{"formula": "C4H3AgN2O", "sg": "P21/c", "xc": "r2SCAN+rVV10", "rms displacement at 298 K (Ag, a) [Å]": 0.173, "rms displacement at 298 K (Ag, b) [Å]": 0.173, "rms displacement at 298 K (Ag, c) [Å]": 0.117, "rms displacement at 298 K (C, a) [Å]": 0.134, "rms displacement at 298 K (C, b) [Å]": 0.135, "rms displacement at 298 K (C, c) [Å]": 0.113}
{"formula": "Ba3YInS6", "sg": "R-3c, #167", "case": "evaluated at temperature T = 600 K", "xc": "r2SCAN+rVV10", "lattice thermal conductivity (a) [W/(m K)]": 0.96, "lattice thermal conductivity (b) [W/(m K)]": 0.96, "lattice thermal conductivity (c) [W/(m K)]": 1.4}